Simulation summary

r2SCAN+rVV10 predicts that tetragonal AsBaZr [P4/nmm, #129] has a net moment per formula unit of 0.00 μB. r2SCAN+rVV10 predicts that AcTe3 [Cmcm] has a total magnetic moment of 0.00 μB per formula unit.